Simulation summary

cubic Laves phase GdAl2 by r²SCAN -> local magnetic moment on Gd 7.34 μ_B, local magnetic moment on Al -0.04 μ_B
tetragonal Be2PoTe (110) surface (space group I-42d) by HSE06, as a correction to r²SCAN+rVV10 -> surface ionisation potential at the HSE06 level 5.22 eV, HSE06 electron affinity of the most stable surface 3.01 eV
monoclinic Mn(HSO4)2 (space group P2_1/c) by r²SCAN+U -> highest phonon frequency ω_max 3361 cm-1, highest zone-centre LO frequency 3361 cm-1, mean phonon frequency 680 cm-1, equivalent Debye temperature for the first phonon frequency moment 1305 K, largest phonon band gap 1904 cm-1, zero-point energy 126.5 meV per atom
monoclinic FeAsO2Cl (space group P2_1/m) by HSE06 -> computed Eg 3.52 eV
cubic aluminum antimonide (AlSb) (space group F-43m) by SOGGA11 -> Voigt-Reuss-Hill Poisson ratio ν_VRH 0.304, longitudinal wave velocity of the polycrystalline aggregate 4.594 km/s, polycrystalline shear wave velocity 2.437 km/s, Debye temperature (elastic) 262.6 K; vs measured: Poisson's ratio = 0.26 (polycrystal, 298 K), longitudinal speed of sound = 4.85 km/s (298 K), transverse speed of sound = 2.84 km/s, Debye temperature = 292 K (referred to 0 K)
Li3MoO4 (space group Pmmn) by r²SCAN+U -> electron DOS mass mde 4.4 m₀, effective DOS Nc (T = 300 K) 2.3e+20 cm^-3, E(next same-spin CB) − E(lowest CB) 0.24 eV, effective mass of holes 8.4 m₀, density-of-states mass md* for holes 11 m₀, hole effective density of states (Nv) at 300 K 8.6e+20 cm^-3
MgCdHg2Te4 (space group R3m), (11-20) surface, 9.2 Å film by HSE06 -> computed Eg (direct) 1.806 eV
monoclinic potassium neptunium tin selenide (K2NpSnSe4) (space group P2/m), 237Np Mössbauer effect by r²SCAN+rVV10 -> Np Mössbauer shift δ (w.r.t. NpAl2) 2 mm/s
cubic intermetallic TiV2Ru (space group F-43m) by GGA-PBEsol (remark: without LO-TO splitting) -> highest Γ-point phonon frequency 289 cm-1
tetragonal intermetallic Sc5Zn2Sn (space group I4/mcm) by r²SCAN -> computed Eg 0.00 eV
alpha-quartz SiO2, F(i)–As(Si) pair by PBE0 -> (+/0) level relative to the valence band maximum 0.61 eV
CoSbS (space group Pbca), (001) surface, ending in Sb over Co by r²SCAN -> change in distance of the outermost Sb atoms from the slab midplane on relaxation -0.09 Å
orthorhombic BiCuSCl2 (space group Cmcm) by r²SCAN + SOC (remark: The undoped crystal's own electrons and holes change the coefficient by 10 μV/K or more up to 10¹⁹ per cm³ at 600 K and up to 10²⁰ at 900 K, and the second set's often at heavier doping and lower temperature too. Those values, of which some even have their sign reversed, hang on the gap, and on giving electrons and holes the same relaxation time. r2SCAN usually makes a gap too narrow. HSE06 gives these bands a gap of 1.26 eV) -> Sc (undoped, 600 K) 85 μV K⁻¹, Sc (undoped, 900 K) 135 μV K⁻¹
trigonal intermetallic In2Sn7 (space group P-31m), -0.5% isotropic strain within the (0001) plane by PET-OMAD-S (machine-learned potential) -> strain-induced change in total energy 0.264 meV per atom, mean in-plane normal stress in the tension-positive convention -0.330 GPa
hexagonal intermetallic LiBaSn (space group P6_3/mmc) by r²SCAN -> maximum on-site magnetic moment 0.21 μ_B, magnetisation μ0M 0.09 T, absolute spin polarisation at the Fermi level 46 %
monoclinic Y2(CN2)3 (space group C2/m), point defect Zr(Y), reservoirs: phases into which the host would decompose by r²SCAN with HSE06 band edges (remark: further charges may be stable) -> formation energy in the +1 charge state with the Fermi level at the valence band maximum -0.32 eV, formation energy in the 0 charge state with the Fermi level at the valence band maximum 2.27 eV
NbVW4Mo2 (space group P-4m2) by r²SCAN -> heat of formation -0.08 eV/atom
monoclinic XeC2O4F2 (space group C2/m), -3% isotropic strain within the (100) plane by HSE12 -> computed Eg 5.29 eV
orthorhombic lithium magnesium tantalum oxide (Li4Mg5Ta2O12) (space group F222) by r²SCAN -> magnetic moment per atom 0.00 μB/atom
trigonal silver iron indium oxide (Ag2FeInO4) (space group P-3m1) by r²SCAN+U -> incompressibility 136 GPa
YCuSn (space group P63mc), 119Sn Mössbauer spectrum by r²SCAN -> chemical isomer shift of tin relative to SnO2 or CaSnO3 1.66 mm/s, electric quadrupole splitting at the tin nucleus -0.63 mm/s, zz component of the Sn electric-field-gradient tensor in its principal axis system 7.59 ×10²¹ V/m², ηQ(Sn) 0.00
monoclinic Cu2Al2Te3S (space group C2), cell parameters taken from Cu2Ga2Te3S by HSE06 -> computed Eg (direct) 2.093 eV
beta-AgGaO2 (110) surface, outermost layer Ag, subsurface Ag and O and, on the other side, outermost layer O, subsurface Ga and O by r²SCAN -> mean E_surf 0.93 J/m2, occupied surface-state energy referenced to the valence band top 0.49 eV, average of the principal surface stresses (mean of both faces, tension positive) -0.3 N/m
rhombohedral CdGaSbTe (space group R3m) by r²SCAN+rVV10 -> computed direct gap Eg^dir 0.33 eV, computed electronic band gap Eg with SOC included 0.09 eV